| Compound | Space group | System | Functional | Result |
|---|---|---|---|---|
| triclinic barium zinc diphosphate | P-1 | - | DFT-HSE06 | calculated band gap 6.6 eV |
| V5Ru | Cmmm | - | DFT-r2SCAN | bulk modulus (K) 212 GPa |
| tetragonal NaLi2CuBr4 | I-42m | copper-on-lithium antisite, at the chemical potentials of the host's decomposition phases | r2SCAN+rVV10 with HSE06 band edges | formation energy (EF = Eg/2) 0.11 eV |
| HgZnS2 | Cm | interstitial H | DFT-HSE06 | transition level ε(0/+) measured from the VBM 1.52 eV; transition level ε(0/+) measured down from the CBM 0.00 eV |
| monoclinic CuGeSiP3 | Cm | - | DFT-r2SCAN | vibrational contribution to the free energy at 50 K 51 meV atom⁻¹; vibrational contribution to the free energy at 100 K 49 meV atom⁻¹; vibrational contribution to the free energy at 200 K 38 meV atom⁻¹; vibrational contribution to the free energy at 298 K 17 meV atom⁻¹; vibrational contribution to the free energy at 600 K -84 meV atom⁻¹; vibrational contribution to the free energy at 1000 K -275 meV atom⁻¹ |
| rhombohedral NiMnTi2O6 | R3 | - | r2SCAN+U | NN Ti–O separation 1.88 Å; NN Ni–O separation 2.07 Å; NN Mn–O separation 2.09 Å |
| triclinic Mg2MnNbO6 | P1 | - | r2SCAN+U | highest spin moment in any atom-centred sphere 3.31 μ_B |
| hexagonal TmAgSi(10-10) | P-62m | terminated by a half layer of TmAgSi over Ag | DFT-r2SCAN | work function Φ 3.7 eV |
| monoclinic Na2LiAgAu2C6 | C2 | - | DFT-HSE06 | calculated band gap 3.0 eV |
| K2VO2F3 | Pnma | (101) surface, ending in 2 O over K | DFT-r2SCAN | Δz of surface O (positive away from the slab center) -0.01 Å |
| KPu2F8 | C2/m | - | r2SCAN+U | N_6d(EF) of Pu in states/(eV·Pu atom) 0.014; N_5f(EF) of Pu in states/(eV·Pu atom) 3.93; N_2p(EF) of F in states/(eV·F atom) 0.049 |
| tetragonal Hf3Co2Zn | P4/mmm | - | DFT-r2SCAN | modulus of the Co atomic spin moment with SO coupling 1.49 μ_B |